Ga2P2Yb (P-3m1); r2SCAN; DOS within ~0.2 eV of EF: 0.329 states/eV per atom
C2Nb2Ta (Immm); PBEsol; B0: 249 GPa
FeKMn2O6 (Cmcm), (0 0 1)-oriented surface; r²SCAN+U; E_surf: 0.4 J/m²
C26H30Cl2F2N4O2Pd (P-1); r²SCAN+rVV10; single-crystal elastic constant C11: 14.8 GPa; single-crystal elastic constant C12: 7.6 GPa; single-crystal elastic constant C13: 8.3 GPa; single-crystal elastic constant C22: 29.8 GPa; single-crystal elastic constant C23: 9.2 GPa; single-crystal elastic constant C33: 32.9 GPa
AuNbTaZn (Cmm2); r2SCAN; Zn 3d orbital occupancy per atom: 9.9; barycentre of the filled part of the Zn 3d band referenced to the Fermi energy: -7.55 eV
As6BaSr (Cm); r²SCAN+rVV10; total solar absorptance of an opaque surface: 63 %; VLT (10 nm film): 35 %; hyperbolic bandwidth: 0.00 eV; average interband contribution to Im(ε) in the 800–2500 nm range: 3.9
C2PTi3 (P6_3/mmc); r2SCAN; unscreened free-carrier plasma energy ħω_p: 4.01 eV; minimum unscreened plasma energy over polarizations: 3.09 eV; lowest plasmon energy ħω_pl: 21.89 eV; total solar absorptance of an opaque surface: 47 %; VLT (10 nm film): 21 %; hyperbolic bandwidth: 0.09 eV
C8H8O2 (P21/c); r²SCAN+rVV10; distance to the convex hull: 169 meV per atom; E_coh per atom: 5.04 eV per atom; ρ_calc: 1.38 g/cm^3
GaIn2N4Sc (I-4m2); vdW-DF3-opt1; theoretical VBM–CBM gap: 0.0 eV
fct FePt, dilute Ba impurity; r2SCAN (remark: it replaces Fe; with a chemical potential of -0.43 eV for the replaced atom); dissolution energy from the elemental solute: 3.27 eV
Ba2HfO6Ti (P4mm), Fe(Hf); r²SCAN with HSE06 band edges; zero-phonon energy for electron capture at a centre of charge 0: 2.85 eV; relaxation energy for electron capture in charge state 0: 1.39 eV; average vibrational quantum for electron capture by a centre of charge 0: 65 meV; lower bound to the Huang-Rhys S factor for electron capture at a centre in charge state 0: 21.6
AgCl8H2Np (P-1); HSE06; theoretical minimum direct band gap: 1.54 eV